| Compound | Space group | System | Functional | Share of the lattice thermal conductivity that is tunnelling between modes at 300 K by the Boltzmann equation in r2SCAN, with one element's mass changed [%] | Share of the heat-carrying phonons' scattering that is by four-phonon collisions at 300 K by the Boltzmann equation in r2SCAN, with one element's mass changed [%] | Free path beyond which half of the heat is carried at 300 K by the Boltzmann equation in r2SCAN, with one element's mass changed [nm] | Lattice thermal conductivity along a at 300 K by the Boltzmann equation in r2SCAN, with one element's mass changed [W/(m K)] | Lattice thermal conductivity along b at 300 K by the Boltzmann equation in r2SCAN, with one element's mass changed [W/(m K)] | Lattice thermal conductivity along c at 300 K by the Boltzmann equation in r2SCAN, with one element's mass changed [W/(m K)] |
|---|---|---|---|---|---|---|---|---|---|
| chalcopyrite CuInS2 | I-42d | temperature: 300, mass of: In, mass: 63.5 | Boltzmann equation in r2SCAN, with In's mass set to 63.5 | 2.05 | 19.4 | 166.0 | 7.25 | 7.25 | 7.69 |
| As1 Mg2 P3 Si2 | C2 | temperature: 300, mass of: As, mass: 207.0 | Boltzmann equation in r2SCAN, with As's mass set to 207 | 0.68 | 5.7 | 307.6 | 13.54 | 12.75 | 15.14 |
| Al1 Ge1 O3 | P-31m | temperature: 300, mass of: Al, mass: 115.0 | Boltzmann equation in r2SCAN, with Al's mass set to 115 | 1.32 | 2.3 | 322.8 | 44.15 | 44.15 | 25.41 |
| Al1 Si1 Tc1 | P4/nmm | temperature: 300, grain: 20, mass of: Tc, mass: 55.0 | Boltzmann equation in r2SCAN, with Tc's mass set to 55 | 0.00 | 9.0 | 36.1 | 46.43 | 46.43 | 28.03 |